Computed values

Formula & Space group & Theory & Remark & Result & measured \\
\hline
rhombohedral tetraaluminium tricarbide & - & SevenNet-0 (machine-learned potential) & - & G_VRH 84.40 GPa; VRH Young's modulus 215.0 GPa; c11 288.7 GPa; c12 152.5 GPa; c13 59.53 GPa; c33 309.6 GPa & - \\
CuGe2P3 & No. 44 & SevenNet-l3i5 (machine-learned potential) & - & G_VRH 32.24 GPa; VRH Young's modulus 85.31 GPa; VRH Poisson's ratio 0.323; polycrystalline longitudinal elastic wave velocity vl 5.378 km s⁻¹; polycrystalline transverse sound velocity 2.749 km s⁻¹; Debye temperature ΘD from the average sound velocity 340.2 K & CuGe2P3 (sphalerite, F-43m): Debye temperature = 710 K (calorimetric, high-temperature limit, approximate, from heat capacity at 180-550 K, heat flow calorimetry) \\
Lu2TeS & No. 166 & SevenNet-l3i5 (machine-learned potential) & - & G_VRH 34.57 GPa; VRH Young's modulus 90.20 GPa; c11 120.5 GPa; c12 46.87 GPa; c13 59.14 GPa; c33 122.2 GPa & - \\
Sr4PbSeI2 & P2/m & SevenNet-0 (machine-learned potential) & doubtful: it relaxed to a cell whose proportions differ from the given one's by over 8% & G_VRH 7.31 GPa; VRH Young's modulus 19.49 GPa; VRH Poisson's ratio 0.333; polycrystalline longitudinal elastic wave velocity vl 2.480 km s⁻¹; polycrystalline transverse sound velocity 1.240 km s⁻¹; Debye temperature ΘD from the average sound velocity 122.3 K & - \\
ZnHgCd2Te4 & No. 8 & PET-OMat-S (machine-learned potential) & - & G_VRH 14.67 GPa; VRH Young's modulus 38.71 GPa; VRH Poisson's ratio 0.319; polycrystalline longitudinal elastic wave velocity vl 3.038 km s⁻¹; polycrystalline transverse sound velocity 1.565 km s⁻¹; Debye temperature ΘD from the average sound velocity 160.0 K & - \\
Ca2CdZnS4 & Pmm2 & PET-MAD-S 1.6+D3(BJ) (machine-learned potential) & - & G_VRH 9.61 GPa; VRH Young's modulus 27.21 GPa; ω_max(Γ) of the simulation cell 323.0 1/cm; VRH Poisson's ratio 0.416; polycrystalline longitudinal elastic wave velocity vl 4.650 km s⁻¹; polycrystalline transverse sound velocity 1.766 km s⁻¹ & - \\
CoRu2Sc3 & No. 65 & PET-OMat-S (machine-learned potential) & - & G_VRH 47.82 GPa; VRH Young's modulus 127.4 GPa; VRH Poisson's ratio 0.332; polycrystalline longitudinal elastic wave velocity vl 5.294 km s⁻¹; polycrystalline transverse sound velocity 2.655 km s⁻¹; Debye temperature ΘD from the average sound velocity 350.7 K & - \\
ZnPdZrMg & No. 216 & PET-OMat-S (machine-learned potential) & - & G_VRH 40.97 GPa; VRH Young's modulus 108.5 GPa; c11 135.1 GPa; c12 86.29 GPa; c44 57.96 GPa; VRH Poisson's ratio 0.324 & - \\
Ge6SSe2Te3 & No. 12 & PET-OMat-S (machine-learned potential) & - & G_VRH 31.76 GPa; VRH Young's modulus 78.87 GPa; VRH Poisson's ratio 0.242; polycrystalline longitudinal elastic wave velocity vl 4.042 km s⁻¹; polycrystalline transverse sound velocity 2.359 km s⁻¹; Debye temperature ΘD from the average sound velocity 268.4 K & - \\